DFT results

crystal	symmetry	theory	result
trigonal Mn₂Fe₃Ga	P-3m1	r²SCAN	unit-cell volume (6 atoms) 73.14 Å³
MgGeBi2	P4/mmm	PET-OMat-S (machine-learned potential)	unit-cell volume (4 atoms) 106.9 Å³
trigonal SnGeSi₄	P3m1	r²SCAN	unit-cell volume (6 atoms) 136.5 Å³
B2H2F8	C2/m	r2SCAN+rVV10	unit-cell volume 277.9 Å³; number of formula units Z 2; volume per atom 11.58 Å³
hexagonal MnTe	-	GGA-PBEsol	unit-cell volume 85.91 Å³; number of atoms in the cell 4
tetragonal HoOBr	P4/ncc	r2SCAN+rVV10	unit-cell volume (60 atoms) 1286 Å³
orthorhombic Y₂TeSe₂	Pnma	r2SCAN+rVV10	unit-cell volume 527.8 Å³; number of atoms in the cell 20
AlMoN2	R-3m	PET-MAD-S 1.6 (machine-learned potential)	unit-cell volume (hexagonal axes) 108.4 Å³; number of atoms in the cell 12
monoclinic Cs₅KAsI₃	C2/m	r²SCAN	unit-cell volume 2105 Å³; number of atoms in the cell 40
hexagonal Er₃NiAl₃Ge₂	P-62m	r²SCAN	unit-cell volume 167.8 Å³; number of formula units Z 1
MgZr2Zn	P4mm	r2SCAN+SOC	unit-cell volume 81.92 Å³; number of atoms in the cell 4
tetragonal Ba₂TiO₄	I4/mmm	GGA-PBE	unit-cell volume 221.1 Å³; number of formula units Z 2; volume per atom 15.79 Å³